First-principles data

crystal  space group  method  result
tetragonal MgFeCrO4  P4122  r2SCAN+U  rms displacement along one axis at 0 K (Mg) 0.048 Å; rms displacement along one axis at 0 K (Fe) 0.039 Å; rms displacement along one axis at 0 K (Cr) 0.036 Å; rms displacement along one axis at 0 K (O) 0.051 Å
TiTaMo  I4mm  r2SCAN+rVV10  net magnetic moment 0.00 μB/atom